First-principles data

compound & space group & case & method & refractive index at 589 nm (for photon energies below the direct gap) & birefringence at 589 nm (if below the direct band gap) \\
\hline
LiMg$_2$Be$_8$AlN$_8$ & #12 & gap: HSE06, wavelength: 589, thickness: 500 & r²SCAN with independent particles and HSE06's gap, at 589 nm & 2.08 & 0.088 \\